Mg₂VO₃ in C2/m (temperature: 300) was studied in Boltzmann equation in the hybrid HSE06, where its average phonon linewidth-to-frequency ratio at 300 K from the Boltzmann transport equation with HSE06 equals 0.70 %.

Within Boltzmann equation in the hybrid HSE06, NaCl-type barium oxide (temperature: 300) is found to have an average phonon linewidth-to-frequency ratio at 300 K from the Boltzmann transport equation with HSE06 of 11.14 %.